DFT results

Within hybrid DFT (HSE06), a neutral selenium vacancy defect (site 1 of 3) in a sheet of Hf3TiS5Se3 (cell size N_atoms = 36) (remark: doubtful) is found to have a CBM depth below vacuum of 4.9 eV.

Within r2SCAN+rVV10, a (210) slab of cubic magnesium cadmium telluride (MgCd3Te4) (P-43m, cubic) (terminated by Cd (out of MgCd) over a half-occupied layer of Te, a half-occupied layer of Cd and 2 Te, from the bulk band edges) is found to have a CBM depth below vacuum of 3.9 eV.

Within hybrid DFT (HSE06), a (011) slab of triclinic cobalt manganese vanadium oxide (CoMnV4O12) (P1, triclinic) (terminated by 4 O over 2 V and 2 O, from the bulk band edges) is found to have a CBM depth below vacuum of 5.8 eV.

Within hybrid DFT (HSE06), a tetragonal Hf2ON2(101) slab (I4/mmm, tetragonal) (terminated by N over Hf, from the bulk band edges) is found to have a CBM depth below vacuum of 2.6 eV.